Calculated properties

At the DFT (r2SCAN) level, EuIrAgH6 (F-43m) shows a rms displacement along one axis at 298 K (Eu) of 0.095 Å, a rms displacement along one axis at 298 K (Ir) of 0.089 Å, a rms displacement along one axis at 298 K (Ag) of 0.170 Å and a rms displacement along one axis at 298 K (H) of 0.187 Å.